Calculated properties

Na2CdSn in F-43m by r2SCAN -> total magnetic moment 0.00 μB/formula unit
K2NiF4-type Ba2RuO4 in I4/mmm by r2SCAN (remark: the magnetic order is undecided) -> total magnetic moment 2.06 μB/formula unit
intermetallic Ti3Mo3Ga2 in R32 by r2SCAN (remark: the magnetic order is undecided) -> total magnetic moment 0.51 μB/formula unit
tetragonal Mn2B in I4/mcm by r2SCAN0 -> total magnetic moment 7.4 μB/formula unit